Computed values

Task: estimate the optPBE-vdW result for In5PdCa (P4/mmm, #123).
Answer: unit cell volume 174.9 Å³ and number of formula units Z 1

Task: estimate the EAM (force field) result for hexagonal close-packed Al.
Answer: unit cell volume (2 atoms) 34.11 Å³ and volume per atom 17.06 Å³

Q: What does DFT-LDA give for PtZrS2Se2 (P3m1, #156)?
A: The unit cell volume is 121.1 Å³, the number of formula units Z is 1 and the volume per atom is 20.18 Å³.

Task: estimate the DFT-LDA result for ScAlN2 (Imma).
Answer: cell volume V 308.3 Å³, number of formula units Z 8 and volume per atom 9.634 Å³

Q: What does r²SCAN give for Sn4Al2Ru (C2, #5)?
A: The unit cell volume is 4016 Å³ and the number of atoms in the cell is 154.

Task: estimate the r²SCAN result for NiLa2Ba2As4 (Fd-3m, #227).
Answer: cell volume V (Z = 8) 2246 Å³ and volume per atom 31.19 Å³

Task: estimate the MACE-MPA-0 (machine-learned potential) result for Hf3Ta2TiN6 (P3m1).
Answer: volume of the conventional unit cell 131.4 Å³ and number of atoms in the cell 12

Q: What does r²SCAN+rVV10 give for SnBi4Te7 (P-3m1, #164)?
A: The unit cell volume (12 atoms) is 413.3 Å³.